We ran r2SCAN on ordered Ge₀.₂Si₀.₈C (I4̄m2, no. 119) and found that its lowest q = 0 optical phonon frequency ν_opt (minus sign if imaginary) is 186.1 cm^-1, its directionally averaged linear coefficient of thermal expansion (CTE) at 300 K is 2.434 ppm/°C, its Gruneisen gamma at 300 K is 0.734, its heat capacity at constant pressure (300 K) is 28.00 J/(mol K) and its S_298.15 is 19.632 J/(mol K).